{"compound": "AuGa4Ni", "space_group": "P4/mmm", "method": "DFT-r2SCAN", "reflectance (450 nm) [%]": 60, "reflectance (550 nm) [%]": 53, "reflectance (633 nm) [%]": 56, "reflectance (650 nm) [%]": 58}